RhLaH6 [R-3m] / r²SCAN (remark: doubtful) / conduction-band effective mass: 0.58 m_e
Ta2MnZn2O8 [C2/c] / r²SCAN+U / conduction-band effective mass: 4.60 m_e
Sr2MnS3 [Pnma] / r²SCAN / conduction-band effective mass: 0.80 m_e
BiHgMgLi [F-43m] / r²SCAN (remark: doubtful: the gap is so narrow that the bands may be inverted) / conduction-band effective mass: 0.07 m_e